First-principles data

DFT-r2SCAN run on CsRb3K2F6 in No. 12 finished: field gradient Vzz (Cs) = 5.31 ×10²¹ V/m², field gradient's asymmetry (Cs) = 0.02, quadrupole coupling size (Cs) = 0.440 MHz, highest NQR line (Cs) = 0.094 MHz, field gradient Vzz (K) = -0.106 ×10²¹ V/m², field gradient's asymmetry (K) = 0.12
DFT-r2SCAN run on FePd5Au2 in I4/mmm finished: field gradient Vzz (Fe) = -2.32 ×10²¹ V/m², field gradient's asymmetry (Fe) = 0.00
DFT-r2SCAN run on AgScO2 in No. 194 finished: field gradient Vzz (O) = 5.55 ×10²¹ V/m², field gradient's asymmetry (O) = 0.00, quadrupole coupling size (O) = 3.43 MHz, highest NQR line (O) = 1.03 MHz
r2SCAN+U run on BaMgNiF6 in No. 163 finished: field gradient Vzz (Ba) = -8.75 ×10²¹ V/m², field gradient's asymmetry (Ba) = 0.00, quadrupole coupling size (Ba) = 49.9 MHz, highest NQR line (Ba) = 25.0 MHz, field gradient Vzz (Mg) = 0.16 ×10²¹ V/m², field gradient's asymmetry (Mg) = 0.00
DFT-r2SCAN run on Mg7In2Al2 in No. 12 finished: field gradient Vzz (In) = 6.29 ×10²¹ V/m², field gradient's asymmetry (In) = 0.24, quadrupole coupling size (In) = 117 MHz, highest NQR line (In) = 19.5 MHz, field gradient Vzz (Al) = 1.24 ×10²¹ V/m², field gradient's asymmetry (Al) = 0.10
DFT-r2SCAN run on BaGd2Si2S8 in No. 9 finished: field gradient Vzz (Ba) = 5.92 ×10²¹ V/m², field gradient's asymmetry (Ba) = 0.45, quadrupole coupling size (Ba) = 33.8 MHz, highest NQR line (Ba) = 17.5 MHz
DFT-r2SCAN run on Ba3Au2Zn in Pnma finished: field gradient Vzz (Zn) = 4.15 ×10²¹ V/m², field gradient's asymmetry (Zn) = 0.30, quadrupole coupling size (Zn) = 12.2 MHz, highest NQR line (Zn) = 3.61 MHz
DFT-r2SCAN run on HfZrAuN in No. 63 finished: field gradient Vzz (Zr) = -4.24 ×10²¹ V/m², field gradient's asymmetry (Zr) = 0.72